First-principles data

## zircon-type ScVO4
an optimally tuned hybrid (PBE-based) results
theoretical excess of the least direct gap over the band gap, by the optimally tuned hybrid: 0.00 eV
tuned share of exact exchange at short range: 21.4 %
spread of the Wannier function that it's tuned on: 1.10 Å²

## BaMg2Sb2 (space group P-3m1)
an optimally tuned hybrid (PBE-based, with a spin-orbit correction) results
theoretical excess of the least direct gap over the band gap, by the optimally tuned hybrid: 0.76 eV